Computed values

Q: What does DFT (r2SCAN) give for Sc2ZnGa in Fm-3m?
A: The λ_e-ph is 0.203 and the electron mean free path λ (300 K) is 7.335 nm.

Q: What does DFT (r2SCAN) give for ZrAuCu2 in Pmm2 (cell parameters taken from ZrAuAg2)?
A: The λ_e-ph is 0.822 and the electron mean free path λ (300 K) is 2.968 nm.

Q: What does DFT (r2SCAN) give for CaZnAl in C2/m?
A: The λ_e-ph is 0.394 and the electron mean free path λ (300 K) is 8.012 nm.